When BaSrN6Cl2 in Pm is calculated with LAK, the unit-cell volume is 184.5 Å³ and the number of formula units Z is 1.

When Rb3(OH)3·2H2O in Pm is calculated with r2SCAN+rVV10, the conventional cell volume (Z = 1) is 180.3 Å³ and the volume per atom is 12.02 Å³.